Computed values

Crystal; Space group; Theory; Remark; Magnetic moment [μB per formula unit]
tetragonal MnFe2Pd3; P4/mmm, tetragonal; LDA (VWN); not the ground state; 10.56
tetragonal CuTlSi2P4; I-4, tetragonal; HSE06; -; 0.00
Sn(SCN)F; Pnma; HSE06+D3; -; 0.00
tetragonal BeGa2Se4; I-4, tetragonal; r²SCAN+rVV10; -; 0.00
Ir4GeAs3; Pm; r2SCAN; -; 0.00
trigonal Ba2AlSn2F11; P3_2, trigonal; r2SCAN; -; 0.00
hexagonal GdHI2; P6_3/mmc, hexagonal; r²SCAN+rVV10; -; 0.00
monoclinic VNiPt3; C2/c, monoclinic; r2SCAN; -; 0.00